Calculated properties

Compound, Symmetry, Case, Functional, Spin polarisation near the Fermi level [%]
TaMn4Zn, F-43m, "neutral Zn-on-Ta antisite, 24-atom cell", r2SCAN, 25.05